Computed values

* Ag2ZnSbS4 (I-4): DFT (r2SCAN) closest Zn–S contact distance 2.34 Å, closest Sb–S contact distance 2.53 Å, closest Ag–S contact distance 2.55 Å
* NiCu₂GeTe₄ (I4̄2m): r2SCAN+rVV10 closest Ni–Te contact distance 2.47 Å, closest Cu–Te contact distance 2.53 Å, closest Ge–Te contact distance 2.65 Å
* zinc-blende ZnS (F4̄3m), sulfur self-interstitial (Sᵢ): r2SCAN with HSE06 band edges zero-phonon energy for electron capture at a centre of charge +1 2.73 eV, Franck–Condon shift for electron capture at charge +1 0.36 eV, mean phonon energy ħω for electron capture at q = +1 38 meV, HR factor S, lower limit (e⁻ capture, charge state +1) 9.4, classical electron capture barrier ΔE_b (initial charge +1) 3.86 eV, peak photon energy emitted if electron capture by the +1 charge state is radiative 2.36 eV
* Ac2BiIrO8 (P-1), at 300 K: DFT (r2SCAN) phonon frequency at which cumulative κ_lat reaches 50% of the total 45 cm⁻¹, phonon frequency at which cumulative κ_lat reaches 90% of the total 156 cm⁻¹
* Mg₃YAsP₂ (P6₃/mmc): r2SCAN+rVV10 magnetic moment per atom 0.00 μB per atom
* RuBaGe (P4/nmm): r2SCAN+rVV10 single-crystal elastic constant C11 132 GPa, single-crystal elastic constant C12 42.0 GPa, single-crystal elastic constant C13 16.4 GPa, single-crystal elastic constant C33 16.9 GPa, single-crystal elastic constant C44 8.6 GPa, single-crystal elastic constant C66 61.4 GPa
* Al5N2PAs2 (R3m): PET-MAD-S 1.6 (machine-learned potential) E_form -0.64 eV atom⁻¹
* IrY₆Sb₂ (P6̄2m): r2SCAN+rVV10 occupation n_4d per Y atom 2.1, mean energy of the filled yttrium 4d states measured from the Fermi level -1.97 eV, occupation n_5d per Ir atom 8.0, mean energy of the filled iridium 5d states measured from the Fermi level -2.73 eV, occupation n_5s per Sb atom 1.5, mean energy of the filled antimony 5s states measured from the Fermi level -9.90 eV
* GaZnAsS (R3m), vacant sulfur site (Va_S): r2SCAN with HSE06 band edges (remark: further charges may be stable) zero-phonon energy for electron capture at a centre of charge +2 1.29 eV, Franck–Condon shift for electron capture at charge +2 0.68 eV, mean phonon energy ħω for electron capture at q = +2 12 meV, HR factor S, lower limit (e⁻ capture, charge state +2) 55.5, classical electron capture barrier ΔE_b (initial charge +2) 0.14 eV, peak photon energy emitted if electron capture by the +2 charge state is radiative 0.61 eV
* RbSb3Se5 (Pnma): r2SCAN+rVV10 E above hull 22 meV per atom, atomisation energy per atom 3.03 eV atom⁻¹, density 5.09 g/cm^3, formation energy with SOC -0.501 eV atom⁻¹
* Bi₂ZnBa₂ (Ibam), oxygen substituting for bismuth (O_Bi), optimal growth conditions for forming the defect: r2SCAN+rVV10 with HSE06 band edges formation energy at the VBM for charge state +1 1.97 eV, formation energy at the VBM for charge state 0 2.33 eV, formation energy at the VBM for charge state -1 2.40 eV
* CrAgCsCl₆ (C2): hybrid DFT (HSE06) theoretical energy band gap 1.57 eV
* MnAsO₂At (P2₁/m): DFT (r2SCAN) E above hull 167 meV per atom, density 6.57 g/cm^3, formation energy with SOC -1.069 eV atom⁻¹
* SbOF₃ (P1̄): hybrid DFT (HSE06) theoretical E_g^dir 4.95 eV, theoretical band gap in the presence of spin-orbit coupling 4.90 eV, theoretical direct band gap with SOC 4.96 eV
* rock-salt MgSe (Fm3̄m), temperature: 300, mass of: Se, mass: 32.0: Boltzmann equation in r2SCAN, with Se's mass set to 32 average lattice thermal conductivity at 300 K (BTE, r2SCAN) with the atomic mass of one element changed 10.93 W/m·K, r2SCAN Boltzmann-transport lattice thermal conductivity κ_l along the best-conducting direction at 300 K after mass substitution on one element 10.93 W/m·K, lattice thermal conductivity along the least conductive direction at 300 K (BTE, r2SCAN, one element's atomic mass modified) 10.93 W/m·K, lattice thermal conductivity anisotropy κ_max/κ_min at 300 K with one element's mass changed (BTE, r2SCAN) 1.00, direction-averaged κ_L at 300 K without isotope scattering (r2SCAN phonon BTE, modified atomic mass for one element) 11.42 W/m·K, mean fractional linewidth ⟨Γ/ω⟩ at T = 300 K from the phonon BTE (r2SCAN, one element assigned a different mass) 1.93 %
* V₂CaRb₂O₇ (P2₁/c): hybrid DFT (HSE06) theoretical E_g^dir 5.16 eV, theoretical band gap in the presence of spin-orbit coupling 5.15 eV